Calculated properties

[DFT-r2SCAN] Sr7LaV4O16 (P4mm): unit-cell volume (28 atoms) = 368.8 Å³